Calculated properties

(311)-oriented L12 TaCo₃ surface (Pm3̄m), 5.4 Å thick film / PBEsol+DMFT / electronic specific heat coefficient: 38.464 mJ/(mol K²)
Ti3RhPt2 (P4/mmm) / r²SCAN / energy above the convex hull: 35 meV/atom / cohesive energy: 6.05 eV atom⁻¹ / density of states at the Fermi level: 0.75 per eV per atom / unrenormalised electronic heat capacity coefficient: 10.62 mJ/(mol K²) / crystal density: 11.62 g/cm^3 / energy of formation including the spin-orbit interaction: -0.900 eV atom⁻¹
orthorhombic Cs₃AuGe₄ (Pmmn) / r²SCAN / vibrational entropy at 50 K: 103.2 J/(mol K) / vibrational entropy at 100 K: 202.4 J/(mol K) / vibrational entropy at 200 K: 325.6 J/(mol K) / vibrational entropy at 298 K: 402.4 J/(mol K) / vibrational entropy at 600 K: 539.2 J/(mol K) / vibrational entropy at 1000 K: 640.8 J/(mol K)
Pt3RhTe8 (C2/m) / r²SCAN+rVV10 / energy above the convex hull: 0.0 meV/atom / cohesive energy: 4.14 eV atom⁻¹ / density of states at the Fermi level: 0.18 per eV per atom / unrenormalised electronic heat capacity coefficient: 5.3 mJ/(mol K²) / crystal density: 9.54 g/cm^3 / energy of formation including the spin-orbit interaction: -0.434 eV atom⁻¹
monoclinic Cr₃Nb₅Se₂₀ (Pm) / r²SCAN+rVV10 / energy above the convex hull: 11 meV/atom / cohesive energy: 4.33 eV atom⁻¹ / density of states at the Fermi level: 0.20 per eV per atom / unrenormalised electronic heat capacity coefficient: 13.4 mJ/(mol K²) / crystal density: 5.93 g/cm^3
orthorhombic K₅ThF₉ (Cmc2₁) / r²SCAN / vibrational entropy at 50 K: 57 J/(mol K) / vibrational entropy at 100 K: 168 J/(mol K) / vibrational entropy at 200 K: 354 J/(mol K) / vibrational entropy at 298 K: 486 J/(mol K) / vibrational entropy at 600 K: 736 J/(mol K) / vibrational entropy at 1000 K: 924 J/(mol K)
CdSiP2 (I-42d) / r²SCAN / average atomic volume at 300 K: 21.40 Å³/atom / theoretical density at a temperature of 300 K: 3.93 g/cm^3 / bulk modulus without zero-point or thermal effects: 83 GPa / K(T = 0 K): 82 GPa / K(T = 300 K): 81 GPa / heat capacity at constant pressure (T = 300 K): 85.6 J/(mol K) [experiment: density 4 g/cm³ (chalcopyrite), bulk modulus 97 GPa (chalcopyrite)]
K3NaW2O8 (C2/c) / r²SCAN / vibrational entropy at 50 K: 62 J/(mol K) / vibrational entropy at 100 K: 157 J/(mol K) / vibrational entropy at 200 K: 304 J/(mol K) / vibrational entropy at 298 K: 409 J/(mol K) / vibrational entropy at 600 K: 622 J/(mol K) / vibrational entropy at 1000 K: 791 J/(mol K)
tetragonal SrAcCrO₄ (I4mm) / r²SCAN, quasi-harmonic to first order, at constant pressure, with the electrons' part, if any / Cp(300 K) from r2SCAN: 146.3 J/(mol K)
hexagonal vanadium monosulfide (VS) (P6̄m2) / PBEsol+DMFT / electronic specific heat coefficient: 5.002 mJ/(mol K²)
rhombohedral Zr₃NbC₄ (R3̄m) / r²SCAN / vibrational entropy at 50 K: 4.8 J/(mol K) / vibrational entropy at 100 K: 27.2 J/(mol K) / vibrational entropy at 200 K: 84.8 J/(mol K) / vibrational entropy at 298 K: 138.4 J/(mol K) / vibrational entropy at 600 K: 256.8 J/(mol K) / vibrational entropy at 1000 K: 354.4 J/(mol K)
Fe2Rh (P-3m1) / r²SCAN / energy above the convex hull: 2 meV/atom / cohesive energy: 5.12 eV atom⁻¹ / density of states at the Fermi level: 0.22 per eV per atom / unrenormalised electronic heat capacity coefficient: 1.56 mJ/(mol K²) / crystal density: 9.22 g/cm^3